crystal & space group & theory & computed conduction band minimum relative to the small hole polaron level, with any spin-orbit correction to E$_g$ [eV] \\
\hline
Mg$_3$Mo$_2$O$_9$ & Pnma & derived from HSE06, and from the study of self-trapping (r²SCAN, with the carrier's self-interaction removed), with any spin-orbit correction & 2.80 \\